DFT results

| formula | symmetry | method | result |
|---|---|---|---|
| InAlSb2 | I-42d | hybrid DFT (HSE06) | cell volume 511.8 Å³; number of formula units Z 4; volume per atom 31.99 Å³ |
| Al8O28PV7 | P1 | hybrid DFT (HSE06) | unit cell volume (Z = 1) 503.8 Å³ |
| Cd3Hg3S5Se | P3m1 | DFT (PBEsol) | cell volume V 307.2 Å³; number of formula units Z 1 |
| Mo2N3 | Cm | DFT (r2SCAN) | volume of the unit cell (Z = 4) 216.0 Å³ |
| Mg3ZnSe4 | I-42m | HISS | cell volume 404.5 Å³; number of formula units Z 2 |
| In2Sb | P63/mmc | hybrid DFT (HSE06) | unit-cell volume 162.5 Å³; number of atoms in the cell 6; volume per atom 27.08 Å³ |
| LaZnAl6 | P4/mmm | DFT (r2SCAN) | cell volume (8 atoms) 160.5 Å³ |
| Hf2O8SiSn | I-4m2 | DFT (r2SCAN) | unit-cell volume 284.5 Å³; number of formula units Z 2 |
| GaNi2V | Fm-3m | OFR2 | unit cell volume 187.7 Å³; number of formula units Z 4 |
| As4CdGa2Sn | I-42m | r2SCAN-L | volume of the conventional unit cell (16 atoms) 411.6 Å³ |
| In3Al2P2Sb3 | R3m | hybrid DFT (HSE06) | unit cell volume (hexagonal axes) 863.3 Å³; number of atoms in the cell 30 |
| Lu2O7Si2 | P21/m | MACE-MPA-0+D3(BJ) (machine-learned potential) | conventional cell volume (22 atoms) 268.6 Å³ |